| Compound | Space group | System | Theory | Result |
|---|---|---|---|---|
| rhombohedral AgBiSe2 | R-3m | - | r2SCAN+SOC | SOC-induced valence-band spin splitting 0.00 meV; spin-splitting parameter α of the valence band 0.00 eV Å; spin splitting ΔCB 0.00 meV; spin-splitting coefficient αCB 0.00 eV Å |
| Hf2VPt | No. 123 | - | DFT (r2SCAN) | asymmetry parameter η of the Hf EFG tensor 0.00; Vzz at the V nucleus 3.37 ×10²¹ V/m²; asymmetry parameter η of the V EFG tensor 0.00 |
| YScB4 | No. 71 | - | mBEEF | volume per atom 11.1 Å3/atom |
| wurtzite ZnO | P63mc | Si on Zn's site next to interstitial H | hybrid DFT (HSE06) | association energy for (Si_Zn–H_i) (q = +3) formed from Si_Zn (q = +2) + H_i (q = +1) (positive = bound) -0.93 eV; association energy for (Si_Zn–H_i) (q = +1) formed from Si_Zn (q = +2) + H_i (q = +1) + 2 e⁻ (positive = bound) -0.43 eV |